formula	space group	theory	result
Ga3Al2N3P2	R3m	HSE06	volume of the conventional unit cell (hexagonal axes) 430.9 Å³; number of atoms in the cell 30
lead monoselenide	R$\bar{3}$c, #167	r2SCAN+rVV10	volume of the conventional unit cell (hexagonal axes) 1098 Å³; number of atoms in the cell 36; volume per atom 30.49 Å³
K$_{2}$CdPH	P2$_{1}$/m, #11	r2SCAN	unit cell volume (10 atoms) 242.2 Å³; volume per atom 24.22 Å³
Ag$_{5}$F$_{4}$Br	I4/m, #87	r2SCAN	unit cell volume (Z = 2) 328.1 Å³; volume per atom 16.41 Å³
SrCa(O$_{2}$)$_{2}$	C2, #5	r2SCAN	cell volume 166.2 Å³; number of formula units Z 2; volume per atom 13.85 Å³
LaGa$_{2}$Br$_{5}$	C2/c, #15	r2SCAN+rVV10	volume of the conventional unit cell (Z = 4) 1083 Å³; volume per atom 33.85 Å³
Co$_{2}$Ni	Cmcm, #63	r2SCAN	cell volume V (48 atoms) 508.8 Å³; volume per atom 10.60 Å³
In$_{2}$GaAlP$_{4}$	P3m1, #156	PBEsol	volume of the unit cell (8 atoms) 182.1 Å³; volume per atom 22.76 Å³
NaLaFeN$_{2}$	I4mm, #107	r2SCAN	unit cell volume 169.9 Å³; number of atoms in the cell 10
SrGa$_{6}$	P4/mmm, #123	PBEsol	unit cell volume 142.6 Å³; number of atoms in the cell 7
Rb$_{2}$CaCl$_{4}$	I4/mmm, #139	PET-MAD-S 1.6 (machine-learned potential)	cell volume (Z = 2) 469.1 Å³
Ca$_{2}$SnGeTe$_{4}$	P2/m, #10	r2SCAN+rVV10	unit cell volume 247.6 Å³; number of formula units Z 1; volume per atom 30.95 Å³
Ca$_{4}$Cu$_{3}$Al	Cm, #8	r2SCAN	unit cell volume 399.8 Å³; number of formula units Z 2
PbGeSi4N8	Pm	PBE	unit-cell volume (Z = 1) 169.5 Å³
IrPtNiSi$_{3}$	R3m, #160	r2SCAN	unit cell volume (hexagonal axes, Z = 3) 267.7 Å³; volume per atom 14.87 Å³
Ba$_{3}$Sr$_{4}$O$_{7}$	Immm, #71	r2SCAN+rVV10	unit cell volume 524.7 Å³; number of atoms in the cell 28
scheelite zirconium orthogermanate	-	LDA	unit-cell volume 246.5 Å³; number of formula units Z 4
CdBAsO$_{5}$	P3$_{1}$21, #152	r2SCAN	unit cell volume 268.4 Å³; number of formula units Z 3; volume per atom 11.18 Å³
MoTiCN	P2/m	HISS	unit cell volume 77.14 Å³; number of formula units Z 2
Cu$_{2}$Si	Fm$\bar{3}$m, #225	HISS	conventional cell volume 168.1 Å³; number of atoms in the cell 12
ScAl$_{2}$Si$_{2}$	P$\bar{3}$m1, #164	PET-MAD-S 1.6 (machine-learned potential)	unit cell volume (5 atoms) 92.08 Å³; volume per atom 18.42 Å³
LiMn$_{3}$S$_{4}$F$_{2}$	P$\bar{3}$m1, #164	r2SCAN+rVV10	unit cell volume 158.1 Å³; number of atoms in the cell 10
LiAgTa$_{2}$O$_{6}$	I4/mmm, #139	r2SCAN	conventional cell volume 457.6 Å³; number of atoms in the cell 40
Gd$_{3}$OsC$_{4}$	Immm, #71	r2SCAN	cell volume (16 atoms) 229.3 Å³